First-principles data

[PBEsol+DMFT] Mo3 S8 V1 [P-6m2]: largest lasting moment of a d shell in the paramagnet = 0.476 μB, largest instantaneous moment of a d shell = 1.813 μB, mass enhancement of the quasiparticles = 1.430
[r2SCAN+rVV10] ordered Hg0.75Cd0.25Te [Pmn2_1], absolute temperature 300 K: cubic forces at classical thermal displacements percent of harmonic = 27, four phonon percent of heat carrying phonons scattering = 47, tunnelling percent of conductivity = 24
[r2SCAN meta-GGA] Ti–Zr–Si–B amorphous alloy (55 at.% Ti, 23 at.% Zr, 17 at.% Si and 5 at.% B) (remark: a learned potential made the glass): density = 5.012 g/cm³, mean coordination = 11.857, mean bond length = 2.910 Å, formation energy = -0.256 eV/atom
[r2SCAN meta-GGA] Fe3 Pt2 [Fdd2]: calculated band gap = 0.00 eV
[r2SCAN+rVV10] P-4m2 InGaP2(100) [zincblende (110)] on I-42d AgAlSe2(110), fit 2 (remark: this method missed its lab check): valence offset (film less substrate) = 0.67 eV, conduction offset (film less substrate) = 0.28 eV
[r2SCAN meta-GGA] Ni1 P1 Ta1 [P2_1/m]: plasma frequency = 2.41 eV, rms Fermi velocity = 2.37 ×10⁵ m/s, resistivity times mean free path = 21.9 ×10⁻¹⁶ Ω m², lowest plasma frequency = 2.17 eV, highest plasma frequency = 2.64 eV, resistivity times mean free path along best axis = 17.8 ×10⁻¹⁶ Ω m²
[r2SCAN meta-GGA] In2 Pt4 Sr3 [C2/m]: volume = 24.8 Å³ per atom
[r2SCAN meta-GGA] Nb5 Pt2 Ti1 [P-4m2]: reflectance (450 nm) = 64 %, reflectance (550 nm) = 67 %, reflectance (633 nm) = 66 %, reflectance (650 nm) = 66 %
[r2SCAN+U] CsCeTa2O7 [P4/mmm]: field gradient Vzz (Cs) = 2.13 ×10²¹ V/m², field gradient's asymmetry (Cs) = 0.00, quadrupole coupling size (Cs) = 0.177 MHz, highest NQR line (Cs) = 0.038 MHz, field gradient Vzz (Ta) = -15.9 ×10²¹ V/m², field gradient's asymmetry (Ta) = 0.00
[r2SCAN meta-GGA] C1 Co1 Y1 [P4_2/mmc], O-on-C substitution, on 1 of 8 sublattice sites (remark: doubtful): net spin moment of the cell = 8.727 μB
[r2SCAN meta-GGA] Ba1 O6 P2 [P2_12_12_1]: formation energy = -2.74 eV per atom
[r2SCAN+U] Ac1 Mo2 O8 Pa1 [I-4]: magnetic moment = 0.33 μB per atom